Simulation summary

tetragonal RuPt₈ in I4/mmm
functional: MACE-MPA-0 (machine-learned potential)
shear modulus (Hill average): 72.91 GPa
Young's modulus (Hill average): 199.8 GPa
elastic constant C11: 361.5 GPa
elastic constant C12: 184.0 GPa
elastic constant C13: 222.8 GPa
elastic constant C33: 325.6 GPa

cubic LiNbCoAl in F4̄3m
functional: SG4
remark: without LO-TO splitting
highest zone-center phonon frequency: 507 cm-1

monoclinic LaYMo₂N₆ in Pc
functional: DFT-r2SCAN
formation energy: -1.06 eV/atom

serrabrancaite (MnPO₄·H₂O), at 300 K
functional: r2SCAN+U
cubic forces at classical thermal displacements percent of harmonic: 15

tetragonal GdIrO₃ in I4/mmm
functional: DFT-r2SCAN
net magnetic moment: 0.00 μB/atom

tetragonal HoFe₂B₂ in I4/mmm
functional: DFT-r2SCAN
remark: 4f moments left out
log moment slope with log volume: -0.02
hydrostatic bulk modulus: 129 GPa

beta-bismuth iron oxide
functional: r2SCAN+U
energy above hull: 23 meV/atom
density: 8.64 g/cm³
formation energy with spin-orbit coupling: -1.415 eV/atom
measured: BiFeO3 (R3c): density 8.4 g/cm³

GdB₆ contact on AlGaN₂ (0001)
functional: r2SCAN with HSE06 band edges
remark: this method failed its lab check; 4f levels left out
electron barrier: 0.38 eV
hole barrier: 3.81 eV

Y2NbNi9 in P4/mmm
functional: DFT-r2SCAN
interband ε2 (0.5 eV): 5.8
interband ε2 (0.75 eV): 7.9
interband ε2 (1 eV): 24
interband ε2 (1.25 eV): 33
interband ε2 (1.5 eV): 40
interband ε2 (2 eV): 37

cubic AcFeO₃ in Pm3̄m
functional: DFT-r2SCAN
volume: 12.5 Å³/atom

orthorhombic La₂SiO₄Te in Pbcm
functional: DFT-r2SCAN
bulk over shear modulus: 2.26
longitudinal sound speed: 5.30 km/s
transverse sound speed: 2.80 km/s
mean sound speed: 3.13 km/s
Debye temperature: 363 K
minimum lattice thermal conductivity: 0.92 W/(m K)

hexagonal Zr₆NiSb₂ in P6̄2m
functional: DFT-r2SCAN
formation energy: -0.65 eV/atom

orthorhombic Mo₅Pt₃ in Cmmm
functional: DFT-r2SCAN
mean Bader basin volume (Mo): 13.8 Å³
mean Bader basin volume (Pt): 17.8 Å³

amorphous Sb–Te–Se (25 at.% Sb, 38 at.% Te and 37 at.% Se)
functional: r2SCAN+rVV10
remark: a learned potential made the glass; this method failed its lab check; its conductivities tend to be low
Allen-Feldman thermal conductivity at 300 K: 0.153 W/(m K)
thermal diffusivity at 300 K: 0.125 mm²/s

monoclinic Pd₅Cu₇ in C2/m
functional: DFT-r2SCAN
permittivity at 633 nm (ε1): -9.5
permittivity at 633 nm (ε2): 17

tetragonal ordered Hg₀.₅Zn₀.₅S in P4̄m2, at 300 K
functional: DFT-r2SCAN
frequency below which heat is carried (50%): 64 cm-1
frequency below which heat is carried (90%): 132 cm-1